{"compound": "Mg3PdPt2", "space_group": "P4/mmm", "method": "r²SCAN", "mean Bader basin volume (Mg) [Å³]": 5.2, "mean Bader basin volume (Pd) [Å³]": 24.9, "mean Bader basin volume (Pt) [Å³]": 26.2}
{"compound": "Fe-Ti-Ga compound Fe₂TiGa", "space_group": "P4/mmm, tetragonal", "method": "r²SCAN", "mean Bader basin volume (Fe) [Å³]": 13.9, "mean Bader basin volume (Ti) [Å³]": 9.8, "mean Bader basin volume (Ga) [Å³]": 14.6}
{"compound": "calcium platinum scandium oxide Ca₂PtScO₆", "space_group": "P2₁/c, monoclinic", "method": "r²SCAN", "mean Bader basin volume (Ca) [Å³]": 11.5, "mean Bader basin volume (Pt) [Å³]": 11.5, "mean Bader basin volume (Sc) [Å³]": 8.1, "mean Bader basin volume (O) [Å³]": 12.8}
{"compound": "SrLaMgRuO6", "space_group": "Pc", "method": "r²SCAN", "mean Bader basin volume (Sr) [Å³]": 15.4, "mean Bader basin volume (La) [Å³]": 17.7, "mean Bader basin volume (Mg) [Å³]": 4.4, "mean Bader basin volume (Ru) [Å³]": 9.5, "mean Bader basin volume (O) [Å³]": 12.6}
{"compound": "hafnium platinum aluminum germanide Hf₃PtAl₃Ge₂", "space_group": "P6̄2m, hexagonal", "method": "r²SCAN", "mean Bader basin volume (Hf) [Å³]": 15.2, "mean Bader basin volume (Pt) [Å³]": 31.7, "mean Bader basin volume (Al) [Å³]": 8.4, "mean Bader basin volume (Ge) [Å³]": 26.1}
{"compound": "Ca-Mg-Ga compound CaMg₃Ga₂", "space_group": "C2/m, monoclinic", "method": "r²SCAN", "mean Bader basin volume (Ca) [Å³]": 16.3, "mean Bader basin volume (Mg) [Å³]": 9.3, "mean Bader basin volume (Ga) [Å³]": 46.3}
{"compound": "Mg14GaBi", "space_group": "P-6m2", "method": "r²SCAN", "mean Bader basin volume (Mg) [Å³]": 13.4, "mean Bader basin volume (Ga) [Å³]": 47.2, "mean Bader basin volume (Bi) [Å³]": 52.2}
{"compound": "Sc-Rh-Pd-Ga compound Sc₃RhPd₂Ga₃", "space_group": "P6̄2m, hexagonal", "method": "r²SCAN", "mean Bader basin volume (Sc) [Å³]": 10.9, "mean Bader basin volume (Rh) [Å³]": 20.6, "mean Bader basin volume (Pd) [Å³]": 23.2, "mean Bader basin volume (Ga) [Å³]": 17.6}
{"compound": "La-Rh-Pd-Al compound La₂RhPd₃Al₄", "space_group": "P4̄m2, tetragonal", "method": "r²SCAN", "mean Bader basin volume (La) [Å³]": 21.8, "mean Bader basin volume (Rh) [Å³]": 25.8, "mean Bader basin volume (Pd) [Å³]": 28.7, "mean Bader basin volume (Al) [Å³]": 9.7}
{"compound": "hexagonal Bi₂Ge₂Te₅", "space_group": "P3̄m1, trigonal", "method": "r2SCAN+rVV10", "mean Bader basin volume (Bi) [Å³]": 27.0, "mean Bader basin volume (Ge) [Å³]": 22.0, "mean Bader basin volume (Te) [Å³]": 36.8}
{"compound": "LaCu2Si", "space_group": "P63/mmc", "method": "r²SCAN", "mean Bader basin volume (La) [Å³]": 23.4, "mean Bader basin volume (Cu) [Å³]": 15.6, "mean Bader basin volume (Si) [Å³]": 19.7}
{"compound": "rubidium lithium vanadium fluoride Rb₃Li₂VF₉", "space_group": "C2/m, monoclinic", "method": "r2SCAN+U", "mean Bader basin volume (Rb) [Å³]": 23.3, "mean Bader basin volume (Li) [Å³]": 3.4, "mean Bader basin volume (V) [Å³]": 6.4, "mean Bader basin volume (F) [Å³]": 15.4}
{"compound": "palladium indium selenide Pd₂InSe₃", "space_group": "P3̄m1, trigonal", "method": "r²SCAN", "mean Bader basin volume (Pd) [Å³]": 17.6, "mean Bader basin volume (In) [Å³]": 20.9, "mean Bader basin volume (Se) [Å³]": 23.7}
{"compound": "Nb-Ru-Pt compound Nb₆RuPt", "space_group": "Pm3̄, cubic", "method": "r²SCAN", "mean Bader basin volume (Nb) [Å³]": 15.3, "mean Bader basin volume (Ru) [Å³]": 21.8, "mean Bader basin volume (Pt) [Å³]": 23.4}
{"compound": "potassium silver chloride KAgCl₄", "space_group": "C2/c, monoclinic", "method": "r2SCAN+rVV10", "mean Bader basin volume (K) [Å³]": 21.2, "mean Bader basin volume (Ag) [Å³]": 17.5, "mean Bader basin volume (Cl) [Å³]": 29.6}
{"compound": "RbTlCdCl6", "space_group": "P312", "method": "r2SCAN+rVV10", "mean Bader basin volume (Rb) [Å³]": 29.0, "mean Bader basin volume (Tl) [Å³]": 17.7, "mean Bader basin volume (Cd) [Å³]": 15.8, "mean Bader basin volume (Cl) [Å³]": 33.5}
{"compound": "C₁₄H₁₀N₂O", "space_group": "P2₁, monoclinic", "method": "r2SCAN+rVV10", "mean Bader basin volume (C) [Å³]": 10.2, "mean Bader basin volume (H) [Å³]": 6.1, "mean Bader basin volume (O) [Å³]": 18.4, "mean Bader basin volume (N) [Å³]": 19.0}
{"compound": "AgTiF6", "space_group": "P-1", "method": "r²SCAN", "mean Bader basin volume (Ag) [Å³]": 15.2, "mean Bader basin volume (Ti) [Å³]": 6.5, "mean Bader basin volume (F) [Å³]": 14.8}
{"compound": "La-Au-Zn compound LaAu₈Zn₄", "space_group": "I4/mmm, tetragonal", "method": "r²SCAN", "mean Bader basin volume (La) [Å³]": 20.1, "mean Bader basin volume (Au) [Å³]": 20.5, "mean Bader basin volume (Zn) [Å³]": 11.7}
{"compound": "lanthanum rhodium gallium silicide La₂Rh₄GaSi₃", "space_group": "P4̄m2, tetragonal", "method": "r²SCAN", "mean Bader basin volume (La) [Å³]": 20.0, "mean Bader basin volume (Rh) [Å³]": 20.2, "mean Bader basin volume (Ga) [Å³]": 13.9, "mean Bader basin volume (Si) [Å³]": 14.4}
{"compound": "hafnium gold indium nitride Hf₄AuInN₂", "space_group": "P6̄m2, hexagonal", "method": "r²SCAN", "mean Bader basin volume (Hf) [Å³]": 13.8, "mean Bader basin volume (Au) [Å³]": 25.3, "mean Bader basin volume (In) [Å³]": 25.8, "mean Bader basin volume (N) [Å³]": 12.1}
{"compound": "La12Co5Pt", "space_group": "C2/m", "method": "r2SCAN+rVV10", "mean Bader basin volume (La) [Å³]": 32.5, "mean Bader basin volume (Co) [Å³]": 25.1, "mean Bader basin volume (Pt) [Å³]": 34.1}
{"compound": "LaHgTc2O8", "space_group": "P-3m1", "method": "r2SCAN+rVV10", "mean Bader basin volume (La) [Å³]": 19.2, "mean Bader basin volume (Hg) [Å³]": 36.7, "mean Bader basin volume (Tc) [Å³]": 12.0, "mean Bader basin volume (O) [Å³]": 19.4}
{"compound": "Rb4U3O8(AsO4)2", "space_group": "P21/m", "method": "r²SCAN", "mean Bader basin volume (Rb) [Å³]": 26.7, "mean Bader basin volume (U) [Å³]": 14.3, "mean Bader basin volume (As) [Å³]": 8.0, "mean Bader basin volume (O) [Å³]": 16.3}
{"compound": "Au-Zn-In compound Au₂ZnIn", "space_group": "P2₁/m, monoclinic", "method": "r²SCAN", "mean Bader basin volume (Au) [Å³]": 22.2, "mean Bader basin volume (Zn) [Å³]": 12.4, "mean Bader basin volume (In) [Å³]": 18.6}
{"compound": "rubidium uranium plutonium sulfide Rb₃UPu₃S₈", "space_group": "R3̄m, rhombohedral", "method": "r2SCAN+rVV10", "mean Bader basin volume (Rb) [Å³]": 28.4, "mean Bader basin volume (U) [Å³]": 19.8, "mean Bader basin volume (Pu) [Å³]": 20.9, "mean Bader basin volume (S) [Å³]": 33.1}
{"compound": "ruthenium aluminum silicide Ru₅Al₄Si", "space_group": "P4/mmm, tetragonal", "method": "r²SCAN", "mean Bader basin volume (Ru) [Å³]": 20.2, "mean Bader basin volume (Al) [Å³]": 4.9, "mean Bader basin volume (Si) [Å³]": 9.7}
{"compound": "Ta-Pd compound TaPd₂", "space_group": "Immm, orthorhombic", "method": "r²SCAN", "mean Bader basin volume (Ta) [Å³]": 13.6, "mean Bader basin volume (Pd) [Å³]": 16.5}
{"compound": "MgCuAu4Al2", "space_group": "R-3m", "method": "r²SCAN", "mean Bader basin volume (Mg) [Å³]": 5.2, "mean Bader basin volume (Cu) [Å³]": 11.3, "mean Bader basin volume (Au) [Å³]": 23.9, "mean Bader basin volume (Al) [Å³]": 7.4}
{"compound": "CaZr2Pt2", "space_group": "I4/mmm", "method": "r²SCAN", "mean Bader basin volume (Ca) [Å³]": 15.3, "mean Bader basin volume (Zr) [Å³]": 16.2, "mean Bader basin volume (Pt) [Å³]": 33.8}
{"compound": "MoPt₂Ge₂Si", "space_group": "Pmc2₁, orthorhombic", "method": "r²SCAN", "mean Bader basin volume (Mo) [Å³]": 14.8, "mean Bader basin volume (Pt) [Å³]": 19.1, "mean Bader basin volume (Ge) [Å³]": 13.9, "mean Bader basin volume (Si) [Å³]": 12.4}
{"compound": "sodium titanium tungsten oxide Na₂TiWO₆", "space_group": "P4mm, tetragonal", "method": "r²SCAN", "mean Bader basin volume (Na) [Å³]": 8.5, "mean Bader basin volume (Ti) [Å³]": 6.9, "mean Bader basin volume (W) [Å³]": 8.6, "mean Bader basin volume (O) [Å³]": 14.0}